Computed values

Q: What does r2SCAN give for tetragonal Y₆In₃O₂ (I4/mmm)?
A: The plasma frequency along the a axis is 2.3 eV and the c-axis plasma frequency is 0.70 eV.

Task: estimate the PBEsol result for L10 MnIr.
Answer: plasma energy ħω_p per spin 3.7 eV, density of states at the Fermi level per spin 0.19 per eV per atom, λ_e-ph (spin-up and spin-down carriers, each) 0.23 and λ_tr (each spin) 0.23

Task: estimate the PBEsol+SOC result for tetragonal Ag₂Au₃ (I4/mmm).
Answer: plasma frequency 7.8 eV, Fermi-surface rms of the electron group velocity 1.18 ×10⁶ m/s, ω_log 9.9 meV, Allen–Dynes root-mean-square phonon frequency ω_2 12 meV, Eliashberg function moment 2∫ω α²F(ω) dω 22 meV² and phonon energy ħω where cumulative λ(ω) reaches λ/2 10 meV

Task: estimate the PBEsol result for tetragonal FeCo₅Ga₄ (P4/mmm).
Answer: spin-resolved plasma frequency (majority channel) 3.2 eV, Fermi-level DOS of majority-spin electrons 0.25 per eV per atom, λ (majority spin) 0.21, electron–phonon transport coupling constant λ_tr for majority-spin carriers 0.19, ħω_p (minority spin) 1.5 eV and N(E_F) for minority spin 0.17 per eV per atom

Q: What does r2SCAN give for orthorhombic LaAg₂ (Imma)?
A: The plasma frequency is 3.9 eV, the Fermi-surface rms of the electron group velocity is 0.42 ×10⁶ m/s, the ω_log is 7.4 meV, the Allen–Dynes root-mean-square phonon frequency ω_2 is 8.9 meV, the Eliashberg function moment 2∫ω α²F(ω) dω is 45 meV² and the phonon energy ħω where cumulative λ(ω) reaches λ/2 is 7.7 meV.

Q: What does r2SCAN give for Nb4CoP (P4/mcc)?
A: The plasma frequency is 2.4 eV, the Fermi-surface rms of the electron group velocity is 0.21 ×10⁶ m/s, the N(E_F) for both spins is 0.73 per eV per atom, the electron–phonon mass-enhancement parameter λ is 0.56, the electron–phonon transport coupling constant λ_tr is 0.57 and the phonon energy at which the cumulative transport electron-phonon coupling reaches half its total is 19 meV.

Task: estimate the r2SCAN result for cubic MgCu₄In (F-43m).
Answer: plasma frequency 6.9 eV, Fermi-surface rms of the electron group velocity 0.77 ×10⁶ m/s, N(E_F) for both spins 0.44 per eV per atom, electron–phonon mass-enhancement parameter λ 0.37, electron–phonon transport coupling constant λ_tr 0.37 and phonon energy at which the cumulative transport electron-phonon coupling reaches half its total 13 meV

Task: estimate the r2SCAN result for orthorhombic Y₃Ni₂Ga₇ (Cmmm).
Answer: plasma frequency along the a axis 4.9 eV, ω_p (E ∥ b) 2.6 eV and c-axis plasma frequency 4.9 eV

Task: estimate the r2SCAN result for rhombohedral YPdAl₄Ge₂ (R-3m).
Answer: plasma frequency along the a axis 4.2 eV and c-axis plasma frequency 2.5 eV

Q: What does r2SCAN give for orthorhombic PtSi₂ (Pnnm)?
A: The plasma frequency is 4.1 eV, the Fermi-surface rms of the electron group velocity is 0.54 ×10⁶ m/s, the N(E_F) for both spins is 0.34 per eV per atom, the electron–phonon mass-enhancement parameter λ is 0.42, the electron–phonon transport coupling constant λ_tr is 0.42 and the phonon energy at which the cumulative transport electron-phonon coupling reaches half its total is 16 meV.

Q: What does r2SCAN give for tetragonal PrPt₃B (P4mm)?
A: The plasma frequency is 3.8 eV, the Fermi-surface rms of the electron group velocity is 0.88 ×10⁶ m/s, the ω_log is 16 meV, the Allen–Dynes root-mean-square phonon frequency ω_2 is 28 meV, the Eliashberg function moment 2∫ω α²F(ω) dω is 82 meV² and the phonon energy ħω where cumulative λ(ω) reaches λ/2 is 13 meV.

Task: estimate the r2SCAN result for cubic Zr₃Zn₃N (Fd-3m).
Answer: plasma frequency 1.9 eV, Fermi-surface rms of the electron group velocity 0.23 ×10⁶ m/s, N(E_F) for both spins 0.43 per eV per atom, electron–phonon transport coupling constant λ_tr 0.44, phonon energy at which the cumulative transport electron-phonon coupling reaches half its total 19 meV and median phonon energy weighted by contribution to the resistivity at 77 K 17 meV

Q: What does PBEsol+SOC give for tetragonal hafnium silicon selenide (HfSiSe) (P4/nmm)?
A: The plasma frequency is 2.5 eV, the Fermi-surface rms of the electron group velocity is 0.55 ×10⁶ m/s, the N(E_F) for both spins is 0.14 per eV per atom, the electron–phonon mass-enhancement parameter λ is 0.14, the electron–phonon transport coupling constant λ_tr is 0.14 and the phonon energy at which the cumulative transport electron-phonon coupling reaches half its total is 21 meV.

Task: estimate the r2SCAN result for cubic ScNi₄Cd (F-43m).
Answer: plasma frequency 3.8 eV, Fermi-surface rms of the electron group velocity 0.35 ×10⁶ m/s, N(E_F) for both spins 0.59 per eV per atom, electron–phonon mass-enhancement parameter λ 0.14, electron–phonon transport coupling constant λ_tr 0.16 and phonon energy at which the cumulative transport electron-phonon coupling reaches half its total 19 meV

Q: What does r2SCAN give for rhombohedral trinickel carbide?
A: The plasma frequency along the a axis is 3.4 eV and the c-axis plasma frequency is 4.3 eV.

Q: What does r2SCAN give for MnP-type molybdenum monoarsenide?
A: The plasma frequency is 3.1 eV, the Fermi-surface rms of the electron group velocity is 0.33 ×10⁶ m/s, the N(E_F) for both spins is 0.53 per eV per atom, the electron–phonon mass-enhancement parameter λ is 0.49, the electron–phonon transport coupling constant λ_tr is 0.50 and the phonon energy at which the cumulative transport electron-phonon coupling reaches half its total is 17 meV.

Q: What does PBEsol+SOC give for L12 ScPt₃?
A: The plasma frequency is 4.6 eV, the Fermi-surface rms of the electron group velocity is 0.41 ×10⁶ m/s, the N(E_F) for both spins is 0.75 per eV per atom, the electron–phonon mass-enhancement parameter λ is 0.30, the electron–phonon transport coupling constant λ_tr is 0.31 and the phonon energy at which the cumulative transport electron-phonon coupling reaches half its total is 14 meV.

Task: estimate the r2SCAN result for Y3Mg3PdCu2 (P-62m).
Answer: plasma frequency along the a axis 3.1 eV and c-axis plasma frequency 4.6 eV

Q: What does r2SCAN give for Zr3Rh (Cmcm)?
A: The plasma frequency is 3.1 eV, the Fermi-surface rms of the electron group velocity is 0.27 ×10⁶ m/s, the N(E_F) for both spins is 1.03 per eV per atom, the electron–phonon mass-enhancement parameter λ is 0.86, the electron–phonon transport coupling constant λ_tr is 0.76 and the phonon energy at which the cumulative transport electron-phonon coupling reaches half its total is 14 meV.
Experiment gives Zr75Rh25 (amorphous) an electron–phonon coupling constant of 0.71 (by McMillan's formula, derived from measured Tc and Debye temperature).

Task: estimate the PBEsol result for GdGa (Cmcm).
Answer: spin-resolved plasma frequency (majority channel) 2.5 eV, Fermi-level DOS of majority-spin electrons 0.39 per eV per atom, λ (majority spin) 0.53, electron–phonon transport coupling constant λ_tr for majority-spin carriers 0.62, ħω_p (minority spin) 1.7 eV and N(E_F) for minority spin 0.38 per eV per atom

Q: What does r2SCAN give for SrAuAl (P213)?
A: The plasma frequency is 2.6 eV, the Fermi-surface rms of the electron group velocity is 0.55 ×10⁶ m/s, the ω_log is 10 meV, the Allen–Dynes root-mean-square phonon frequency ω_2 is 17 meV, the Eliashberg function moment 2∫ω α²F(ω) dω is 50 meV² and the phonon energy ħω where cumulative λ(ω) reaches λ/2 is 10 meV.

Task: estimate the r2SCAN result for La2IrAu3Ge4 (P4mm).
Answer: plasma frequency 4.4 eV, Fermi-surface rms of the electron group velocity 0.69 ×10⁶ m/s, N(E_F) for both spins 0.32 per eV per atom, electron–phonon mass-enhancement parameter λ 0.47, electron–phonon transport coupling constant λ_tr 0.47 and phonon energy at which the cumulative transport electron-phonon coupling reaches half its total 8.6 meV

Task: estimate the PBEsol+SOC result for trigonal Ti₃TaAl₂C₂ (P3m1).
Answer: plasma frequency 3.2 eV, Fermi-surface rms of the electron group velocity 0.37 ×10⁶ m/s, ω_log 30 meV, Allen–Dynes root-mean-square phonon frequency ω_2 40 meV, Eliashberg function moment 2∫ω α²F(ω) dω 320 meV² and phonon energy ħω where cumulative λ(ω) reaches λ/2 29 meV

Task: estimate the r2SCAN result for hexagonal SrZnSi (P6₃/mmc).
Answer: plasma frequency along the a axis 2.0 eV and c-axis plasma frequency 0.92 eV

Task: estimate the r2SCAN result for orthorhombic Sc₆Ru₅Si (Cmmm).
Answer: plasma frequency along the a axis 4.3 eV, ω_p (E ∥ b) 4.0 eV and c-axis plasma frequency 5.1 eV

Task: estimate the r2SCAN result for monoclinic Sc₆As₅S (C2/m).
Answer: plasma frequency 3.4 eV, Fermi-surface rms of the electron group velocity 0.70 ×10⁶ m/s, N(E_F) for both spins 0.18 per eV per atom, electron–phonon mass-enhancement parameter λ 0.14, electron–phonon transport coupling constant λ_tr 0.17 and phonon energy at which the cumulative transport electron-phonon coupling reaches half its total 29 meV

Task: estimate the PBEsol+SOC result for orthorhombic TaW (Cmmm).
Answer: plasma frequency 7.6 eV, Fermi-surface rms of the electron group velocity 0.69 ×10⁶ m/s, N(E_F) for both spins 0.78 per eV per atom, electron–phonon mass-enhancement parameter λ 0.38, electron–phonon transport coupling constant λ_tr 0.36 and phonon energy at which the cumulative transport electron-phonon coupling reaches half its total 18 meV

Q: What does r2SCAN give for Ir2HfAl (I4/mmm)?
A: The plasma frequency is 5.3 eV, the Fermi-surface rms of the electron group velocity is 0.97 ×10⁶ m/s, the N(E_F) for both spins is 0.18 per eV per atom, the electron–phonon mass-enhancement parameter λ is 0.24, the electron–phonon transport coupling constant λ_tr is 0.31 and the phonon energy at which the cumulative transport electron-phonon coupling reaches half its total is 9.2 meV.

Task: estimate the r2SCAN result for hexagonal LaMgAg (P-62m).
Answer: plasma frequency 3.1 eV, Fermi-surface rms of the electron group velocity 0.31 ×10⁶ m/s, ω_log 8.6 meV, Allen–Dynes root-mean-square phonon frequency ω_2 11 meV, Eliashberg function moment 2∫ω α²F(ω) dω 87 meV² and phonon energy ħω where cumulative λ(ω) reaches λ/2 8.2 meV

Q: What does r2SCAN give for orthorhombic BaAg (Pnma)?
A: The plasma frequency is 2.6 eV, the Fermi-surface rms of the electron group velocity is 0.37 ×10⁶ m/s, the ω_log is 6.8 meV, the Allen–Dynes root-mean-square phonon frequency ω_2 is 7.7 meV, the Eliashberg function moment 2∫ω α²F(ω) dω is 17 meV² and the phonon energy ħω where cumulative λ(ω) reaches λ/2 is 7.0 meV.

Q: What does r2SCAN give for Sc3NiPt2In3 (P-62m)?
A: The plasma frequency is 4.0 eV, the Fermi-surface rms of the electron group velocity is 0.38 ×10⁶ m/s, the N(E_F) for both spins is 0.78 per eV per atom, the electron–phonon mass-enhancement parameter λ is 0.55, the electron–phonon transport coupling constant λ_tr is 0.58 and the phonon energy at which the cumulative transport electron-phonon coupling reaches half its total is 13 meV.